Compound & Symmetry & Method & Result \\
\hline
NaGaTe2 & I4/mcm & DFT-r2SCAN & conventional cell volume 466.2 Å³; number of atoms in the cell 16; volume per atom 29.14 Å³ \\
YNiSn & P-62m & DFT-PBEsol & conventional cell volume (Z = 3) 173.6 Å³ \\
Cd4Te3Se & P-43m & PET-OMat-S (machine-learned potential) & conventional cell volume 277.6 Å³; number of formula units Z 1 \\
NaLiScSbS4 & P2/m & PET-OMAD-S (machine-learned potential) & conventional cell volume 158.3 Å³; number of formula units Z 1 \\
ZnCuAl & Ama2 & DFT-PBEsol & conventional cell volume 160.0 Å³; number of formula units Z 4 \\
MgAgGaSe3 & Cm & PET-OMat-S+D3(BJ) (machine-learned potential) & conventional cell volume (Z = 2) 301.7 Å³; volume per atom 25.14 Å³ \\
RuIr3 & R-3m & DFT-PBEsol & conventional cell volume (hexagonal axes, 12 atoms) 166.8 Å³; volume per atom 13.90 Å³ \\
In3S4 & Cmmm & BEEF-vdW & conventional cell volume 333.7 Å³; number of atoms in the cell 14 \\
MoSeTe & P-3m1 & PBE+D3(BJ) & conventional cell volume (Z = 2) 131.3 Å³; volume per atom 21.88 Å³ \\
Li2CaSiO4 & I-42m & DFT-PBEsol & conventional cell volume 163.2 Å³; number of atoms in the cell 16 \\
Hf2P2S & P-3m1 & DFT-PBE & conventional cell volume 96.10 Å³; number of atoms in the cell 5 \\
sulvanite-type Cu3TaS4 & P-43m & DFT-r2SCAN & conventional cell volume 165.7 Å³; number of formula units Z 1 \\
YCuInAl4 & P4/mmm & DFT-PBEsol & conventional cell volume (Z = 1) 129.7 Å³ \\
Sr3Pd2As3 & Cmcm & r2SCAN+rVV10 & conventional cell volume 776.3 Å³; number of atoms in the cell 32 \\
Fe2Co13 & C2/m & DFT-r2SCAN & conventional cell volume (30 atoms) 328.5 Å³ \\
Mn2Co3NiGe2 & P-4m2 & DFT-r2SCAN & conventional cell volume 94.00 Å³; number of atoms in the cell 8; volume per atom 11.75 Å³ \\
V & Pm-3n & OFR2 & conventional cell volume 106.9 Å³; number of atoms in the cell 8 \\
cubic perovskite SrNbO3 & - & DFT-PBE & conventional cell volume (Z = 1) 67.01 Å³ \\
NbAu4 & I4/m & DFT-HSE06 & conventional cell volume 173.0 Å³; number of formula units Z 2 \\
Nb3Au2 & I4/mmm & HISS+SOC & conventional cell volume 174.0 Å³; number of atoms in the cell 10 \\
GeSe2 & C2221 & DFT-PBEsol & conventional cell volume (Z = 8) 712.2 Å³; volume per atom 29.67 Å³ \\
MgCdZn2O4 & P4/mmm & DFT (LDA) & conventional cell volume 82.33 Å³; number of atoms in the cell 8 \\
HfMo2O6 & P21/c & r2SCAN+U & conventional cell volume (18 atoms) 215.5 Å³; volume per atom 11.97 Å³ \\
PbSn4O9 & C2 & HSE12s & conventional cell volume (Z = 2) 434.6 Å³; volume per atom 15.52 Å³ \\